Computed values

Zn2PN3 (Cmc21) was studied in r²SCAN, where its volume of the unit cell equals 250.8 Å³, its number of atoms in the cell equals 24 and its volume per atom equals 10.45 Å³.

CoGe4 (P3121) was studied in r2SCAN+rVV10, where its volume of the unit cell (15 atoms) equals 239.6 Å³ and its volume per atom equals 15.98 Å³.

Within GGA-PBEsol, SMoO6 (P4/n) is found to have a volume of the unit cell (Z = 2) of 197.2 Å³.

Within GGA-PBEsol, Ti2CuSb3 (P-4m2) is found to have a volume of the unit cell (6 atoms) of 114.8 Å³.

Within GGA-PBEsol, Sc9B3In2Sn (P-3m1) is found to have a volume of the unit cell of 296.8 Å³ and a number of atoms in the cell of 15.

ZrNbO4 (P-4m2) was studied in GGA-PBEsol, where its volume of the unit cell (6 atoms) equals 64.07 Å³.

Within TM, CuIn3N2S2 (P-4m2) is found to have a volume of the unit cell (Z = 1) of 145.0 Å³.

Within GGA-PBEsol, CoB (cobalt monoboride) (Cmcm) is found to have a volume of the unit cell of 60.66 Å³ and a number of atoms in the cell of 8.

Sc2BS (R-3m) was studied in r²SCAN, where its volume of the unit cell (hexagonal axes, Z = 3) equals 196.6 Å³ and its volume per atom equals 16.38 Å³.

Within GGA-PBEsol, Li2TiO3 (lithium metatitanate) (C2/c) is found to have a volume of the unit cell of 204.8 Å³, a number of formula units Z of 4 and a volume per atom of 8.532 Å³.

Within SevenNet-0 (machine-learned potential), Pb2ZrTiO6 (PZT 50/50) (Pmm2) is found to have a volume of the unit cell (10 atoms) of 145.0 Å³.

Within r²SCAN, MnRuCu3As (P21/m) is found to have a volume of the unit cell of 987.1 Å³ and a number of formula units Z of 12.

B3 aluminum antimonide was studied in r²SCAN, where its volume of the unit cell equals 236.4 Å³, its number of formula units Z equals 4 and its volume per atom equals 29.55 Å³.

Within r²SCAN, LuAgSn (P63mc) is found to have a volume of the unit cell (Z = 2) of 136.7 Å³.

Within r²SCAN, Sc3Pd4Ge4 (Immm) is found to have a volume of the unit cell (22 atoms) of 376.2 Å³ and a volume per atom of 17.10 Å³.

Within HSE, AuCu2VSe4 (P-42m) is found to have a volume of the unit cell (Z = 1) of 194.0 Å³.

Ca2La4CoNi3 (Cm) was studied in AM05, where its volume of the unit cell equals 507.7 Å³, its number of atoms in the cell equals 20 and its volume per atom equals 25.38 Å³.

Within HSE, Hf3Pt (Pm-3n) is found to have a volume of the unit cell of 157.0 Å³ and a number of atoms in the cell of 8.

TiRh3 (Pm-3m) was studied in PW91, where its volume of the unit cell (Z = 1) equals 57.17 Å³ and its volume per atom equals 14.29 Å³.

Within r²SCAN, FeVO4 (iron vanadate) (Cmcm) is found to have a volume of the unit cell (Z = 4) of 284.4 Å³.

Cd4Ta2O9 (P-3c1) was studied in r²SCAN, where its volume of the unit cell equals 392.4 Å³, its number of atoms in the cell equals 30 and its volume per atom equals 13.08 Å³.

Within HSE, NbV3O10 (P1) (remark: doubtful: it relaxed to a cell whose proportions differ from the given one's by over 8%) is found to have a volume of the unit cell of 186.3 Å³, a number of atoms in the cell of 14 and a volume per atom of 13.31 Å³.

zinc-blende AlP (F-43m) was studied in PET-OMATPES (a learned potential that was trained on r2SCAN), at its own relaxed structure and not DFT's, where its volume of the unit cell equals 163.9 Å³ and its number of atoms in the cell equals 8.

Within r²SCAN, CsRbAgSb (Ama2) is found to have a volume of the unit cell of 647.5 Å³, a number of atoms in the cell of 16 and a volume per atom of 40.47 Å³.